r2SCAN+D3(BJ) run on Cl (Cmce) finished: cell volume V (8 atoms) = 209.3 Å³
r²SCAN run on Cd2Hg2S3Se (Pm) finished: volume of the conventional unit cell = 213.0 Å³, number of formula units Z = 1
vdW-DF-cx run on HfTeS (P3m1) finished: unit cell volume = 76.17 Å³, number of atoms in the cell = 3
r²SCAN run on MoPd2Ge3 (Pmc2_1) finished: unit cell volume (12 atoms) = 189.5 Å³
MACE-MPA-0+D3(BJ) (machine-learned potential) run on CuPbF6 (P-1) finished: cell volume = 114.2 Å³, number of formula units Z = 1
PBEsol run on GdOs2Si2 (I4/mmm) finished: volume of the unit cell = 165.5 Å³, number of formula units Z = 2, volume per atom = 16.55 Å³
r2SCAN+rVV10 run on Cs2AgF4 (Cmce) finished: cell volume (28 atoms) = 577.1 Å³
r2SCAN+rVV10 run on Ca6Sb3As (P21/c) finished: unit cell volume = 666.2 Å³, number of formula units Z = 2, volume per atom = 33.31 Å³